CaAlIO$_6$ (P-31c)
functional: DFT-r2SCAN
E_above_hull: 0.0 meV per atom
energy of cohesion: 4.62 eV atom⁻¹
ρ: 4.39 g/cc
formation energy per atom including spin-orbit coupling: -1.947 eV atom⁻¹

LaCrTe$_3$ (lanthanum chromium telluride) (Pnma)
functional: r2SCAN+rVV10
E_above_hull: 0.0 meV per atom
energy of cohesion: 4.28 eV atom⁻¹
ρ: 6.82 g/cc
formation energy per atom including spin-orbit coupling: -1.171 eV atom⁻¹

Sr$_2$BiSbO$_6$ (P2$_1$/c)
functional: DFT-r2SCAN
E_above_hull: 5 meV per atom
energy of cohesion: 4.78 eV atom⁻¹
ρ: 6.80 g/cc
formation energy per atom including spin-orbit coupling: -2.182 eV atom⁻¹

Gd$_4$O$_4$Se$_3$ (Amm2)
functional: DFT-r2SCAN
E_above_hull: 0.0 meV per atom
energy of cohesion: 6.23 eV atom⁻¹
ρ: 7.52 g/cc
experiment: Gd4O4Se3 (phase not stated): density = 7.35 g/cm³ (directly measured density)

Na3SmTb2S6 (C2/m)
functional: DFT-r2SCAN
remark: 4f levels left out
E_above_hull: 1 meV per atom
ρ: 4.37 g/cc

GeV$_4$S$_8$ (I-4m2)
functional: DFT-r2SCAN
E_above_hull: 4 meV per atom
energy of cohesion: 4.59 eV atom⁻¹
ρ: 3.77 g/cc
experiment: GeV4S8 (orthorhombic, Imm2): density = 3.953 g/cm³ (4 K, X-ray density)

AlOF (aluminium oxyfluoride) (P4$_1$2$_1$2)
functional: DFT-r2SCAN
E_above_hull: 61 meV per atom
energy of cohesion: 5.93 eV atom⁻¹
ρ: 3.39 g/cc

Li2BeSiS4 (I-4)
functional: DFT-r2SCAN
E_above_hull: 0.0 meV per atom
energy of cohesion: 4.15 eV atom⁻¹
ρ: 2.09 g/cc

Gd$_3$CuO$_6$ (gadolinium copper oxide) (P-1)
functional: DFT-r2SCAN
E_above_hull: 14 meV per atom
energy of cohesion: 6.27 eV atom⁻¹
ρ: 7.85 g/cc

As$_2$Se$_2$Cl (P-1)
functional: r2SCAN+rVV10
E_above_hull: 63 meV per atom
energy of cohesion: 2.84 eV atom⁻¹
ρ: 3.91 g/cc

Sr$_2$CeSnO$_6$ (strontium cerium tin oxide) (P2$_1$/c)
functional: DFT-r2SCAN
E_above_hull: 6 meV per atom
energy of cohesion: 5.75 eV atom⁻¹
ρ: 6.01 g/cc
formation energy per atom including spin-orbit coupling: -2.960 eV atom⁻¹

La6IrCl11 (C2/m)
functional: r2SCAN+rVV10
E_above_hull: 0.0 meV per atom
energy of cohesion: 5.15 eV atom⁻¹
ρ: 4.71 g/cc
formation energy per atom including spin-orbit coupling: -2.511 eV atom⁻¹

alpha-Ni2P2O7 (P21/c)
functional: r2SCAN+U
E_above_hull: 0.0 meV per atom
ρ: 4.09 g/cc
experiment: Ni2P2O7 (β, C2/m): density = 4.1698 g/cm³ (single crystal, 853 K, X-ray density, high-temperature Weissenberg X-ray)

ScVO$_4$ (scandium orthovanadate) (P2/c)
functional: DFT-r2SCAN
E_above_hull: 57 meV per atom
energy of cohesion: 6.43 eV atom⁻¹
ρ: 4.34 g/cc
experiment: ScVO4 (I41/amd): density = 3600 kg/m³

K2ZnCr4O14·2H2O (P-1)
functional: DFT-r2SCAN
E_above_hull: 0.0 meV per atom
energy of cohesion: 4.37 eV atom⁻¹
ρ: 2.80 g/cc

KSnS$_3$ (potassium tin sulfide) (P-1)
functional: r2SCAN+rVV10
E_above_hull: 22 meV per atom
energy of cohesion: 3.54 eV atom⁻¹
ρ: 3.21 g/cc
formation energy per atom including spin-orbit coupling: -0.816 eV atom⁻¹